First-principles data

* Rb2TaNbO6 (space group Fm-3m): r2SCAN meta-GGA SOC-corrected cohesive energy 5.99 eV atom⁻¹
* K<sub>2</sub>LiPt<sub>2</sub>O<sub>6</sub> (space group C2/m): r2SCAN meta-GGA SOC-corrected cohesive energy 4.01 eV atom⁻¹
* LaTaSi (space group P4/nmm): r2SCAN meta-GGA SOC-corrected cohesive energy 5.91 eV atom⁻¹